First-principles data

| formula | space group | method | mean nearest-neighbour (NN) distance of titanium for a coordination number of 7 [Å] |
|---|---|---|---|
| ZrTiSe4 | P-1 | GGA-PBEsol | 2.641 |